Simulation summary

Q: What does hybrid DFT (HSE06) give for neutral interstitial H (H_i) in Zr8C4O3 (C2/m, No. 12) (relative to the pure elements, supercell of 30 atoms) (remark: doubtful: it includes the strain energy of another functional's geometry)?
A: The formation energy is -0.4 eV.

Q: What does DFT (r2SCAN) give for a neutral missing Al atom (V_Al) in MoFe4Al3 (P4/mmm, No. 123) (Wyck. 1d, frac. coords [0.5, 0.5, 0.5], Al-rich regime) (remark: ends as Fe on Al's site beside a vacancy of Fe)?
A: The formation energy is 1.6 eV.

Task: estimate the rev-vdW-DF2 result for neutral interstitial H (H_i) in Cr3As (Pm-3n, No. 223) (relative to the pure elements, supercell of 32 atoms) (remark: doubtful: it includes the strain energy of another functional's geometry).
Answer: formation energy 1.0 eV

Q: What does DFT-PBEsol give for a neutral Ir-on-Na antisite in NaRaIrH6 (F-43m) (36-atom cell, from the pure elements)?
A: The formation energy is 7.2 eV.

Task: estimate the DFT (r2SCAN) result for a neutral missing Sr atom (V_Sr) in Ba2SrIrO6 (C2/m, No. 12) (Sr-rich chemical potentials).
Answer: formation energy 7.3 eV

Q: What does DFT-PBEsol give for a neutral missing Nb atom (Va_Nb) in NbVP (P31m, No. 157) (relative to the pure elements, supercell of 27 atoms)?
A: The formation energy is 3.1 eV.

Task: estimate the rVV10 result for a neutral missing S atom (Va_S) (site 2 of 7) in W3VS7Se (Pm, No. 6) (relative to the pure elements, supercell of 24 atoms).
Answer: formation energy 3.2 eV

Q: What does DFT-PBEsol give for a neutral missing Ga atom (V_Ga) (site 3 of 3) in Mg6InGa5 (C2/m, No. 12) (relative to the pure elements, supercell of 24 atoms)?
A: The formation energy is 0.9 eV.